DFT results

crystal, space group, method, result
Mg2HgSe2, P3c1, r2SCAN+rVV10, volume of the unit cell 788.7 Å³; number of atoms in the cell 30
Fe1 Mn1 Ni5 Pd1, P4/mmm, GGA-PBEsol, volume of the unit cell (Z = 1) 90.65 Å³
Al1 Li1 Mg1 Pd1, P4/nmm, r²SCAN, volume of the unit cell (8 atoms) 122.7 Å³
Ti63Fe, Fmm2, GGA-PBEsol, volume of the unit cell (256 atoms) 4252 Å³
Na2TeO3, P21/c, r2SCAN+rVV10, volume of the unit cell (24 atoms) 334.8 Å³
Cd5 O6 Zn1, C2/m, MACE-MPA-0 (machine-learned potential), volume of the unit cell 312.8 Å³; number of atoms in the cell 24; volume per atom 13.03 Å³
scheelite-type lutetium orthovanadate, -, r²SCAN, volume of the unit cell (24 atoms) 271.4 Å³; volume per atom 11.31 Å³
ScGe2 (scandium digermanide), Cmcm, GGA-PBEsol, volume of the unit cell (Z = 4) 213.4 Å³
Ba1 Ca1 Nb2 O6, P4/mmm, GGA-PBEsol, volume of the unit cell 130.5 Å³; number of atoms in the cell 10
Co2 Ni1 Si2 Ti1, Pmc21, GGA-PBEsol, volume of the unit cell 137.2 Å³; number of atoms in the cell 12
Co2 Cu4 Pt1, Imm2, SevenNet-l3i5 (machine-learned potential), volume of the unit cell (Z = 2) 170.4 Å³; volume per atom 12.17 Å³
Ga1 Ni1 Pt2, P4/mmm, GGA-PBEsol, volume of the unit cell 54.16 Å³; number of formula units Z 1